Task: estimate the DFT-r2SCAN result for monoclinic CaFeO(AsO4) [C2/c, monoclinic].
Answer: total spin moment 0.00 μB/formula unit

Q: What does r2SCAN+rVV10 give for ZnMnTe2 [R3m]?
A: The total spin moment is 0.00 μB/formula unit.